First-principles data

Task: estimate the DFT-r2SCAN result for LaRh3Pt2 [#191].
Answer: ΔH_f -0.57 eV per atom